Calculated properties

r2SCAN meta-GGA run on Cu3GeS4 (No. 31) finished: unscreened plasma energy of the conduction electrons = 2.32 eV, minimum unscreened plasma energy over polarizations = 2.06 eV, energy of the lowest-lying plasmon = 1.20 eV, width of the transparent region above the plasmon frequency = 0.94 eV, solar-weighted absorptance of an optically thick sample = 71 %, T_lum (film thickness 10 nm) = 74 %
r2SCAN+U run on MgFe2Mo2O8Cl2 (C2/m) finished: shear modulus = 20 GPa, elastic modulus = 53 GPa
r2SCAN meta-GGA run on Ti3GeN (Cmcm) finished: elastic modulus c44 = 109 GPa, elastic modulus c55 = 136 GPa, elastic modulus c66 = 153 GPa
HSE06 hybrid DFT run on Cs2CoPd2S4 (No. 69) finished: calculated band gap = 2.07 eV
r2SCAN meta-GGA run on InGa5P3Sb3 (No. 156), -2% (11-20) biaxial strain finished: cell volume per atom = 24.7 Å³/atom
r2SCAN meta-GGA run on Ra2GdAg5S6 (No. 12) finished: CBM effective mass = 0.65 m_e
r2SCAN+rVV10 with HSE06 band edges run on trigonal ZrS2 (0001) with a hexagonal Ta2GaC (0001) overlayer (remark: this method failed a lab check: a barrier's change between two metals on one substrate) finished: barrier height ΦBn = 0.30 eV, barrier height ΦBp = 1.38 eV
r2SCAN+rVV10 run on KAu2AsS4 (No. 23) finished: ΔE_hull = 50 meV/atom, cohesive energy per atom = 3.38 eV atom⁻¹, volumetric mass density = 5.25 g/cm^3, energy of formation including the spin-orbit interaction = -0.377 eV atom⁻¹
HSE06 hybrid DFT run on TlGa3Al2As6 (P3m1) finished: E_form = -0.40 eV atom⁻¹
r2SCAN meta-GGA run on Zr4Se3S (No. 107) finished: E_form = -1.46 eV atom⁻¹
r2SCAN+U+rVV10 run on Tl2FeCl3F (No. 71) finished: E_form = -1.48 eV atom⁻¹
r2SCAN meta-GGA run on Cs13Rb (No. 148) finished: quadrupole asymmetry parameter for rubidium = 0.00
r2SCAN meta-GGA run on Mg3CuN (No. 221) finished: E_form = -0.32 eV atom⁻¹
r2SCAN meta-GGA run on B20 RhSi (No. 198) finished: magnetic moment = 0.00 μ_B/atom
HSE06+SOC run on BaZnCl4 (No. 60), hole carriers finished: Seebeck coefficient S at T = 600 K and doping concentration 1e+18 cm⁻³ = 732 uV/K, Seebeck coefficient S at T = 600 K and doping concentration 1e+19 cm⁻³ = 534 uV/K, Seebeck coefficient S at T = 600 K and doping concentration 1e+20 cm⁻³ = 339 uV/K, Seebeck coefficient S at T = 600 K and doping concentration 1e+21 cm⁻³ = 169 uV/K
r2SCAN+rVV10 run on KNaZnTe2 (No. 15) finished: principal component of the electric field gradient at the potassium site = -1.06 ×10²¹ V/m², quadrupole asymmetry parameter for potassium = 0.85, abs(CQ) for K = 1.55 MHz, highest K NQR frequency = 0.862 MHz, principal component of the electric field gradient at the sodium site = -0.32 ×10²¹ V/m², quadrupole asymmetry parameter for sodium = 0.56
MS1 run on Pb3STe2 (No. 156) (remark: doubtful: it includes the strain energy of another functional's geometry) finished: E_form = -0.28 eV atom⁻¹
r2SCAN meta-GGA run on IrCuIn4 (Fmmm) finished: lattice parameter a = 9.342 Å, lattice parameter b = 9.342 Å, cell parameter along the c axis = 11.02 Å
r2SCAN+rVV10 shifted to the HSE06 gap run on C14H13N3O8 (No. 2) finished: long-wavelength refractive index = 1.98, electronic dielectric constant = 3.90, real refractive index (589 nm) = 2.17, optical birefringence (λ → ∞) = 0.830, optical birefringence at 589 nm = 1.125, direct optical absorption onset E_onset at 1 μm⁻¹ = 2.45 eV
LDA+U run on Ba3HfTiSnO9 (P3m1) finished: mean electronic dielectric constant ε∞ = 5.003, n∞ (orientational average) = 2.237, Δn (ne − no) = -0.008
r2SCAN meta-GGA run on Cu3Au-type ScIr3 finished: density of states within about 0.2 eV of the Fermi energy = 0.991 states/eV per atom, ⟨vF⟩ = 4.072 10⁵ m/s, shear modulus (VRH average) = 121.0 GPa, VRH Young's modulus = 315.0 GPa, elastic constant C11 = 355.6 GPa, elastic constant C12 = 219.9 GPa
r2SCAN meta-GGA run on MgPdIn5 (P4/mmm) finished: real dielectric function ε1(633 nm) = -34, absorptive part ε2 of the complex permittivity for 633 nm light = 22
r2SCAN+rVV10 run on CsCrP2Se4S3 (No. 5) finished: principal component of the electric field gradient at the cesium site = 6.26 ×10²¹ V/m², quadrupole asymmetry parameter for cesium = 0.68, abs(CQ) for Cs = 0.519 MHz, highest Cs NQR frequency = 0.106 MHz, principal component of the electric field gradient at the chromium site = 0.22 ×10²¹ V/m², quadrupole asymmetry parameter for chromium = 0.92
r2SCAN meta-GGA run on WMo6 (No. 139) finished: elastic modulus c11 = 502 GPa, elastic modulus c12 = 170 GPa, elastic modulus c13 = 168 GPa, elastic modulus c33 = 504 GPa, elastic modulus c44 = 111 GPa, elastic modulus c66 = 113 GPa
r2SCAN+rVV10 run on cubic BN (110) on top of cubic Bi12GeO20 (110) finished: interfacial work of separation = 1.05 J m⁻², minimum interfacial distance = 1.48 Å, interfacial dipole = 1.72 eV
HSE06 hybrid DFT run on CoInNi4 (No. 6) finished: magnetic moment = 0.79 μ_B/atom
DFT-LDA run on Ti2ZnGa (I4/mmm) finished: density of states within about 0.2 eV of the Fermi energy = 0.847 states/eV per atom, ⟨vF⟩ = 3.290 10⁵ m/s
PET-OMat-S (machine-learned potential) run on Ta7VAu4 (No. 107) finished: E_form = -0.09 eV atom⁻¹
HSE12s run on Ba2MnO4 (No. 139), Cs incorporated on the Ba sublattice, 1/10 substitution (remark: not the ground state) finished: density of states within about 0.4 eV of the Fermi energy = 0.108 states/eV per atom, spin polarization ratio near the Fermi energy = -80.17 %, total magnetization of the cell = 16 Bohr magnetons, highest spin magnetic moment among all atomic sites = 2.812 Bohr magnetons
r2SCAN+rVV10 run on CoPdTe4 (No. 12) finished: absorptive part of the interband relative permittivity at 0.5 eV = 49, absorptive part of the interband relative permittivity at 0.75 eV = 44, absorptive part of the interband relative permittivity at 1 eV = 36, absorptive part of the interband relative permittivity at 1.25 eV = 32, absorptive part of the interband relative permittivity at 1.5 eV = 30, absorptive part of the interband relative permittivity at 2 eV = 23
r2SCAN meta-GGA run on NaYMgWO6 (P21) finished: powder SHG coefficient = 0.80 pm/V, maximum SHG coefficient d for parallel pump and harmonic polarizations = 1.48 pm/V, Miller coefficient = 0.031 pm/V
r2SCAN meta-GGA run on Na3RuH7 (No. 136) finished: Froehlich coupling parameter of the electron polaron = 3.52, polaronic binding energy of a conduction electron = 153 meV, conduction-band polaron mass = 1.7 m_e, average energy of the polar longitudinal-optic modes = 42 meV